- Cs2Y2Te3Se [P3m1]: r²SCAN shifted to the HSE06 gap+SOC zero-frequency electronic refractive index 2.43, ion-clamped dielectric constant 5.93, index of refraction at 589 nm 2.72, long-wavelength birefringence 0.091, birefringence value (Δn) at λ = 589 nm 0.192, threshold energy for direct absorption of 1 per micrometer 2.57 eV
- ζ-Fe2N-type W2C: PBEsol+SOC superconducting energy gap 0.87 meV, relative spread of the superconducting gap 24 %, London magnetic penetration depth 60 nm, superconducting coherence length 57 nm, Sommerfeld constant γ including the electron-phonon factor (1 + λ) 6.4 mJ/(K² mol of formula units), total density of states at EF (spin up + spin down) 0.53 per eV per atom
- LaCu2GaGe [I4mm, tetragonal]: DFT (PBEsol) frequency of the lowest Γ-point optical mode (negative values denote imaginary frequencies) 53.05 1/cm, ρph(300 K) in the ab plane 16.15 μΩ·cm, e-ph resistivity at room temperature (I ∥ c) 11.49 μΩ·cm, λep 0.342, mean free path of electrons at room temperature 9.854 nm
- NiFe2ZnN [P4/mmm, tetragonal]: MACE-MPA-0 (machine-learned potential) (remark: without LO-TO splitting) highest optical phonon frequency at Γ 534 1/cm